Simulation summary

## La3MgO (Pm-3m)
r2SCAN results
root mean square Fermi speed: 0.53 ×10⁶ m/s
coupling weighted logarithmic mean phonon energy: 12 meV
coupling weighted root mean square phonon energy: 16 meV
lambda times mean square phonon energy: 110 meV²
phonon energy below which half of lambda lies: 10 meV
highest phonon energy: 42 meV

## BaCuAl2 (Cmcm, No. 63)
r2SCAN results
root mean square Fermi speed: 0.58 ×10⁶ m/s
coupling weighted logarithmic mean phonon energy: 15 meV
coupling weighted root mean square phonon energy: 20 meV
lambda times mean square phonon energy: 170 meV²
phonon energy below which half of lambda lies: 17 meV
highest phonon energy: 42 meV